Calculated properties

| formula | space group | theory | remark | onset of direct absorption at 1 per μm [eV] | calculated onset above band gap [eV] | onset of direct absorption at 10 per μm [eV] | direct absorption at 589 nm [per μm] | efficiency of an ideal solar cell 0.5 μm thick by direct absorption [%] |
|---|---|---|---|---|---|---|---|---|
| BaMo2O16P4 | P21/c | r2SCAN+U shifted to the HSE06 gap | - | 3.44 | 0.13 | 4.64 | 0.00 | 0.8 |
| RbLiSO3·2H2O | Cm | r2SCAN shifted to the HSE06 gap | - | 6.67 | 0.49 | 6.74 | 0.00 | 0.0 |
| ErNaS2 | R-3m | r2SCAN shifted to the HSE06 gap | 4f levels left out | 4.21 | 0.96 | 4.25 | 0.00 | 0.0 |
| MnKAs2O7 | P-1 | r2SCAN+U shifted to the HSE06 gap | - | 3.38 | 0.28 | 4.51 | 0.00 | 1.6 |